Computed values

- Zr6ON2 (P-31m): r²SCAN+rVV10 unit cell volume (9 atoms) 142.8 Å³, volume per atom 15.87 Å³
- Li2CuAsO4 (Pc): DFT (r2SCAN) unit cell volume (16 atoms) 174.4 Å³
- Aurivillius-phase SrBi2Nb2O9 (Cmc2_1): rVV10 unit cell volume (Z = 4) 795.2 Å³
- wurtzite CuBr: GFN1-xTB (tight binding) unit cell volume (4 atoms) 98.13 Å³
- Cs2TeI6 (Fm-3m): hybrid DFT (HSE06) unit cell volume 1720 Å³, number of atoms in the cell 36, volume per atom 47.77 Å³
- Sc2OsNi (P4/mmm): DFT-PBEsol unit cell volume 62.68 Å³, number of atoms in the cell 4
- LiVSe3 (Cm): PET-MAD-S 1.6 (machine-learned potential) unit cell volume 258.6 Å³, number of formula units Z 2
- ScZrNiC3 (P4/nmm): DFT (r2SCAN) unit cell volume (12 atoms) 134.2 Å³
- In2GaAs3 (I-4m2): DFT-PBE unit cell volume 331.5 Å³, number of atoms in the cell 12, volume per atom 27.62 Å³
- Si3N4 (C2/m): DFT (r2SCAN) unit cell volume 938.3 Å³, number of formula units Z 12
- BaCuSn2 (Cmmm): DFT (r2SCAN) unit cell volume (Z = 4) 443.4 Å³
- SrAl2O(BO3)2 (R32): PBE0 unit cell volume (hexagonal axes) 502.2 Å³, number of formula units Z 3, volume per atom 13.95 Å³
- GaYBN3 (P3m1): MACE-MPA-0 (machine-learned potential) unit cell volume (6 atoms) 71.01 Å³, volume per atom 11.84 Å³
- MgLi4P2 (P4_2/mnm): hybrid DFT (HSE06) unit cell volume (Z = 2) 208.7 Å³
- BaI2 (P-62m): DFT (r2SCAN) unit cell volume (Z = 3) 384.5 Å³, volume per atom 42.73 Å³
- Rh2Zn3 (P4/m): DFT (r2SCAN) unit cell volume 134.6 Å³, number of atoms in the cell 10
- Zr2Zn3Sn3 (Pmmm): SevenNet-l3i5 (machine-learned potential) unit cell volume (Z = 1) 160.4 Å³
- W5B21 (P6_3/m): hybrid DFT (HSE06) unit cell volume 438.4 Å³, number of formula units Z 2
- Ge3Si3N8 (Pm): PET-OMAD-S (machine-learned potential) unit cell volume 159.6 Å³, number of formula units Z 1
- ZnLu2O4 (Fd-3m): DFT (r2SCAN) unit cell volume (56 atoms) 751.0 Å³
- BaSrMg4Ti4O14 (Cm): DFT-PBEsol unit cell volume 547.1 Å³, number of atoms in the cell 48
- Sr8Zr2Ta19Fe14Co2Ir5Ge5Sb16S8 (Imm2): DFT (r2SCAN) unit cell volume 3076 Å³, number of atoms in the cell 158, volume per atom 19.47 Å³
- BaCoF6 (R-3m): DFT (r2SCAN) unit cell volume (hexagonal axes) 335.9 Å³, number of atoms in the cell 24
- FeB-type ThSi: DFT (r2SCAN) unit cell volume (Z = 4) 195.1 Å³